Calculated properties

At the HSE06 level, CaYIr3Rh (R3m, #160) shows a volume of the conventional unit cell (hexagonal axes, 18 atoms) of 316.6 Å³.